| crystal | space group | system | method | remark | Seebeck coefficient S at T = 600 K and doping concentration 1e+18 cm⁻³ [μV K⁻¹] | Seebeck coefficient S at T = 600 K and doping concentration 1e+19 cm⁻³ [μV K⁻¹] | Seebeck coefficient S at T = 600 K and doping concentration 1e+20 cm⁻³ [μV K⁻¹] | Seebeck coefficient S at T = 600 K and doping concentration 1e+21 cm⁻³ [μV K⁻¹] |
|---|---|---|---|---|---|---|---|---|
| tetragonal Zr2Ni2AlSb | I-42d, No. 122 | conduction electrons | r2SCAN+SOC | The undoped crystal's own electrons and holes change the coefficient by 10 μV/K or more up to 10¹⁸ per cm³ at 600 K and up to 10¹⁹ at 900 K, and the second set's often at heavier doping and lower temperature too. Those values hang on the gap, and on giving electrons and holes the same relaxation time. HSE06 gives these bands a gap of 0.71 eV | -565 | -462 | -268 | -98 |
| orthorhombic dilead trioxide (Pb2O3) | Cmcm, No. 63 | hole-type charge carriers | HSE06+SOC | - | 767 | 569 | 374 | 195 |